Calculated properties

Calculations on BaGd2O10Si3 in P21/m with r2SCAN yield a mean Bader charge on barium atoms of 1.67 e, a mean Bader charge on gadolinium atoms of 2.23 e, a mean Bader charge on silicon atoms of 3.32 e and a mean Bader charge on oxygen atoms of -1.61 e. Calculations on Ga2InSc6 in Immm with r2SCAN yield a mean Bader charge on scandium atoms of 1.14 e, a mean Bader charge on indium atoms of -2.46 e and a mean Bader charge on gallium atoms of -2.18 e. Calculations on Bi5La8Si in I-4 with r2SCAN+rVV10 yield a mean Bader charge on lanthanum atoms of 1.29 e, a mean Bader charge on silicon atoms of -2.03 e and a mean Bader charge on bismuth atoms of -1.66 e. Calculations on Cs6NiS8Si2 in P-1 with r2SCAN+rVV10 yield a mean Bader charge on cesium atoms of 0.81 e, a mean Bader charge on nickel atoms of 0.54 e, a mean Bader charge on silicon atoms of 2.69 e and a mean Bader charge on sulfur atoms of -1.35 e. Calculations on Ba5NbN4F2 in Amm2 with r2SCAN yield a mean Bader charge on barium atoms of 1.35 e, a mean Bader charge on niobium atoms of 2.23 e, a mean Bader charge on nitrogen atoms of -1.74 e and a mean Bader charge on fluorine atoms of -0.88 e. Calculations on zinc-blende InAs in F-43m with r2SCAN+rVV10 yield a mean Bader charge on indium atoms of 0.84 e and a mean Bader charge on arsenic atoms of -0.84 e. With r2SCAN, we obtain for BaCaO6Zr2 in Imm2 a mean Bader charge on barium atoms of 1.55 e, a mean Bader charge on calcium atoms of 1.62 e, a mean Bader charge on zirconium atoms of 2.64 e and a mean Bader charge on oxygen atoms of -1.41 e. With r2SCAN, we obtain for ScSnZn in P63/mmc a mean Bader charge on scandium atoms of 1.48 e, a mean Bader charge on zinc atoms of -0.43 e and a mean Bader charge on tin atoms of -1.06 e. With r2SCAN, we obtain for HfTiFeCo in F-43m a mean Bader charge on hafnium atoms of 1.31 e, a mean Bader charge on titanium atoms of 1.28 e, a mean Bader charge on iron atoms of -1.29 e and a mean Bader charge on cobalt atoms of -1.30 e. Calculations on KCe2Cl6 in C2/c with r2SCAN+U yield a mean Bader charge on potassium atoms of 0.89 e, a mean Bader charge on cerium atoms of 1.88 e and a mean Bader charge on chlorine atoms of -0.78 e. Calculations on IrMgSc in P-62m with r2SCAN yield a mean Bader charge on scandium atoms of 1.59 e, a mean Bader charge on magnesium atoms of 1.51 e and a mean Bader charge on iridium atoms of -3.10 e. With r2SCAN+rVV10, we obtain for Ba4LaSe5 in I4/mmm a mean Bader charge on barium atoms of 1.39 e, a mean Bader charge on lanthanum atoms of 1.69 e and a mean Bader charge on selenium atoms of -1.45 e.